Simulation summary

Formula & Symmetry & Theory & Result \\
\hline
In$_2$Pd$_7$Ba$_3$ & R$\bar{3}$m & r2SCAN & plasma energy 3.13 eV; v$_F$,rms 4.57 ×10⁵ m/s; electrical resistivity times electron MFP 24.2 ×10⁻¹⁶ Ω m²; ω$_p$,min 2.65 eV; maximum Drude plasma frequency 3.92 eV; resistivity × MFP along the best axis 16.2 ×10⁻¹⁶ Ω m² \\
Sn$_3$Pd$_{12}$Zr & P4/mmm & r2SCAN & plasma energy 2.58 eV; v$_F$,rms 4.16 ×10⁵ m/s; electrical resistivity times electron MFP 32.0 ×10⁻¹⁶ Ω m²; ω$_p$,min 2.16 eV; maximum Drude plasma frequency 2.77 eV; resistivity × MFP along the best axis 28.3 ×10⁻¹⁶ Ω m² \\
ordered Sr$_{0.75}$Ca$_{0.25}$FeO$_3$ & Amm2 & r2SCAN+U & plasma energy 3.17 eV; v$_F$,rms 6.27 ×10⁵ m/s; electrical resistivity times electron MFP 32.2 ×10⁻¹⁶ Ω m²; ω$_p$,min 3.11 eV; maximum Drude plasma frequency 3.26 eV; resistivity × MFP along the best axis 30.9 ×10⁻¹⁶ Ω m² \\
Zn$_{16}$CuZr$_2$ & R3m & r2SCAN & plasma energy 3.91 eV; v$_F$,rms 6.28 ×10⁵ m/s; electrical resistivity times electron MFP 21.1 ×10⁻¹⁶ Ω m²; ω$_p$,min 3.86 eV; maximum Drude plasma frequency 4.01 eV; resistivity × MFP along the best axis 21.1 ×10⁻¹⁶ Ω m² \\
Cu$_4$PtNi$_4$ & I4/mmm & r2SCAN & plasma energy 3.34 eV; v$_F$,rms 2.47 ×10⁵ m/s; electrical resistivity times electron MFP 13.5 ×10⁻¹⁶ Ω m²; ω$_p$,min 3.10 eV; maximum Drude plasma frequency 3.46 eV; resistivity × MFP along the best axis 13.2 ×10⁻¹⁶ Ω m² \\
Rh2Si & Fm-3m & r2SCAN & plasma energy 7.90 eV; v$_F$,rms 7.86 ×10⁵ m/s; electrical resistivity times electron MFP 6.37 ×10⁻¹⁶ Ω m² \\
Au$_4$Pt$_2$Ba & I4/mmm & r2SCAN & plasma energy 3.78 eV; v$_F$,rms 5.21 ×10⁵ m/s; electrical resistivity times electron MFP 19.4 ×10⁻¹⁶ Ω m²; ω$_p$,min 2.61 eV; maximum Drude plasma frequency 4.24 eV; resistivity × MFP along the best axis 15.9 ×10⁻¹⁶ Ω m² \\
ordered CaPd$_2$As$_{1.5}$P$_{0.5}$ & P$\bar{4}$m2 & r2SCAN & plasma energy 4.08 eV; v$_F$,rms 5.47 ×10⁵ m/s; electrical resistivity times electron MFP 17.7 ×10⁻¹⁶ Ω m²; ω$_p$,min 3.20 eV; maximum Drude plasma frequency 4.46 eV; resistivity × MFP along the best axis 14.6 ×10⁻¹⁶ Ω m² \\
Ti3MoRh2 & P4/mmm & r2SCAN & plasma energy 3.70 eV; v$_F$,rms 3.57 ×10⁵ m/s; electrical resistivity times electron MFP 13.9 ×10⁻¹⁶ Ω m²; ω$_p$,min 3.09 eV; maximum Drude plasma frequency 3.97 eV; resistivity × MFP along the best axis 11.9 ×10⁻¹⁶ Ω m² \\
ordered CaMg$_{0.25}$Zn$_{0.75}$ & R$\bar{3}$m & r2SCAN & plasma energy 5.27 eV; v$_F$,rms 6.56 ×10⁵ m/s; electrical resistivity times electron MFP 12.4 ×10⁻¹⁶ Ω m²; ω$_p$,min 5.15 eV; maximum Drude plasma frequency 5.33 eV; resistivity × MFP along the best axis 12.2 ×10⁻¹⁶ Ω m² \\
CrMn$_3$Se$_6$ & R3 & r2SCAN & plasma energy 1.76 eV; v$_F$,rms 2.92 ×10⁵ m/s; electrical resistivity times electron MFP 50.0 ×10⁻¹⁶ Ω m²; ω$_p$,min 1.74 eV; maximum Drude plasma frequency 1.80 eV; resistivity × MFP along the best axis 48.9 ×10⁻¹⁶ Ω m² \\
Y3Ni2PdIn3 & P-62m & r2SCAN & plasma energy 3.82 eV; v$_F$,rms 3.62 ×10⁵ m/s; electrical resistivity times electron MFP 14.9 ×10⁻¹⁶ Ω m²; ω$_p$,min 3.06 eV; maximum Drude plasma frequency 5.00 eV; resistivity × MFP along the best axis 8.91 ×10⁻¹⁶ Ω m² \\
Ga$_9$Pd$_3$Y$_2$ & C2/c & r2SCAN & plasma energy 2.73 eV; v$_F$,rms 3.46 ×10⁵ m/s; electrical resistivity times electron MFP 24.9 ×10⁻¹⁶ Ω m²; ω$_p$,min 2.66 eV; maximum Drude plasma frequency 2.82 eV; resistivity × MFP along the best axis 24.2 ×10⁻¹⁶ Ω m² \\
ZnAu$_{14}$Cu & Amm2 & r2SCAN & plasma energy 7.07 eV; v$_F$,rms 11.0 ×10⁵ m/s; electrical resistivity times electron MFP 11.5 ×10⁻¹⁶ Ω m²; ω$_p$,min 6.27 eV; maximum Drude plasma frequency 7.68 eV; resistivity × MFP along the best axis 9.82 ×10⁻¹⁶ Ω m² \\
Rh$_4$MnSr$_2$As$_3$ & P$\bar{4}$m2 & r2SCAN & plasma energy 2.13 eV; v$_F$,rms 2.64 ×10⁵ m/s; electrical resistivity times electron MFP 33.0 ×10⁻¹⁶ Ω m²; ω$_p$,min 1.18 eV; maximum Drude plasma frequency 2.47 eV; resistivity × MFP along the best axis 24.9 ×10⁻¹⁶ Ω m² \\
ZnRu$_5$Nb$_2$B$_2$ & P4/mbm & r2SCAN & plasma energy 3.73 eV; v$_F$,rms 3.80 ×10⁵ m/s; electrical resistivity times electron MFP 14.6 ×10⁻¹⁶ Ω m²; ω$_p$,min 2.40 eV; maximum Drude plasma frequency 5.50 eV; resistivity × MFP along the best axis 7.16 ×10⁻¹⁶ Ω m² \\
Y2Pd6Si & R-3m & r2SCAN & plasma energy 4.48 eV; v$_F$,rms 6.52 ×10⁵ m/s; electrical resistivity times electron MFP 17.3 ×10⁻¹⁶ Ω m²; ω$_p$,min 3.54 eV; maximum Drude plasma frequency 5.92 eV; resistivity × MFP along the best axis 10.7 ×10⁻¹⁶ Ω m² \\
NiZr$_4$C$_3$ & P6$_3$/mmc & r2SCAN & plasma energy 2.50 eV; v$_F$,rms 3.96 ×10⁵ m/s; electrical resistivity times electron MFP 32.9 ×10⁻¹⁶ Ω m²; ω$_p$,min 1.94 eV; maximum Drude plasma frequency 2.73 eV; resistivity × MFP along the best axis 26.7 ×10⁻¹⁶ Ω m² \\
PtSrP$_2$ & P2/m & r2SCAN & plasma energy 1.93 eV; v$_F$,rms 6.07 ×10⁵ m/s; electrical resistivity times electron MFP 86.8 ×10⁻¹⁶ Ω m²; ω$_p$,min 1.22 eV; maximum Drude plasma frequency 2.24 eV; resistivity × MFP along the best axis 69.4 ×10⁻¹⁶ Ω m² \\
Nb$_2$CSb$_2$ & R$\bar{3}$m & r2SCAN+rVV10 & plasma energy 4.83 eV; v$_F$,rms 6.42 ×10⁵ m/s; electrical resistivity times electron MFP 14.9 ×10⁻¹⁶ Ω m²; ω$_p$,min 1.24 eV; maximum Drude plasma frequency 5.85 eV; resistivity × MFP along the best axis 10.3 ×10⁻¹⁶ Ω m² \\
B-phase VO$_2$ & - & r2SCAN+U & plasma energy 1.42 eV; v$_F$,rms 1.79 ×10⁵ m/s; electrical resistivity times electron MFP 50.9 ×10⁻¹⁶ Ω m²; ω$_p$,min 0.24 eV; maximum Drude plasma frequency 2.38 eV; resistivity × MFP along the best axis 19.1 ×10⁻¹⁶ Ω m² \\
Ba2PdAgAl6 & R-3m & r2SCAN & plasma energy 3.14 eV; v$_F$,rms 6.43 ×10⁵ m/s; electrical resistivity times electron MFP 33.5 ×10⁻¹⁶ Ω m²; ω$_p$,min 3.03 eV; maximum Drude plasma frequency 3.34 eV; resistivity × MFP along the best axis 31.2 ×10⁻¹⁶ Ω m² \\
MgPdGa2 & Cmcm & r2SCAN & plasma energy 6.20 eV; v$_F$,rms 9.16 ×10⁵ m/s; electrical resistivity times electron MFP 12.4 ×10⁻¹⁶ Ω m²; ω$_p$,min 5.07 eV; maximum Drude plasma frequency 6.89 eV; resistivity × MFP along the best axis 10.3 ×10⁻¹⁶ Ω m² \\
Zn$_5$Cu$_2$Ca & Immm & r2SCAN & plasma energy 6.81 eV; v$_F$,rms 8.83 ×10⁵ m/s; electrical resistivity times electron MFP 9.80 ×10⁻¹⁶ Ω m²; ω$_p$,min 6.45 eV; maximum Drude plasma frequency 7.27 eV; resistivity × MFP along the best axis 8.82 ×10⁻¹⁶ Ω m² \\